compound, symmetry, functional, volume [A^3/atom]
monoclinic K2SrBr2Cl2, No. 12, r2SCAN+rVV10, 31.4